1. CaLa3Ir (P-1): r2SCAN meta-GGA stiffness matrix element C11 32.7 GPa, stiffness matrix element C12 11.0 GPa, stiffness matrix element C13 12.3 GPa, stiffness matrix element C22 44.4 GPa, stiffness matrix element C23 12.5 GPa, stiffness matrix element C33 37.7 GPa